First-principles data

Calculations on Zn3ScN3 in P63/mcm with DFT (r2SCAN) yield a volume of the unit cell of 179.1 Å³ and a number of formula units Z of 2.

Calculations on Sn2CoAuPd in P3m1 with MS1 yield a volume of the unit cell of 88.62 Å³ and a number of atoms in the cell of 5.

With DFT (r2SCAN), we obtain for CsCl-type calcium telluride a volume of the unit cell of 60.38 Å³, a number of atoms in the cell of 2 and a volume per atom of 30.19 Å³.

Calculations on In2Pd3Ge in P6/mmm with hybrid DFT (HSE06) yield a volume of the unit cell (6 atoms) of 117.5 Å³ and a volume per atom of 19.58 Å³.

Calculations on rock-salt ScN in Fm-3m with WC yield a volume of the unit cell (Z = 4) of 89.44 Å³.

With TPSS, we obtain for GeTe2 in P-3m1 a volume of the unit cell (Z = 1) of 83.58 Å³ and a volume per atom of 27.86 Å³.

With DFT (r2SCAN), we obtain for ZnOs2La2 in C2/c a volume of the unit cell (20 atoms) of 445.8 Å³.

Calculations on SnGe4S3Te2 in R3m with DFT (LDA) (remark: doubtful: it relaxed to a cell whose proportions differ from the given one's by over 8%) yield a volume of the unit cell (hexagonal axes, 30 atoms) of 684.1 Å³.

With r2SCAN+rVV10, we obtain for CuLaPbSe2S in Cmcm a volume of the unit cell (24 atoms) of 591.1 Å³.

With DFT (LDA), we obtain for SnTiBa2O6 in Fm-3m a volume of the unit cell of 516.7 Å³ and a number of atoms in the cell of 40.

Calculations on TaTiGe2Si2 in F222 with DFT-PBEsol yield a volume of the unit cell of 356.5 Å³, a number of formula units Z of 4 and a volume per atom of 14.85 Å³.

Calculations on La2IrO6 in P212121 with DFT (r2SCAN) yield a volume of the unit cell of 528.8 Å³, a number of formula units Z of 4 and a volume per atom of 14.69 Å³.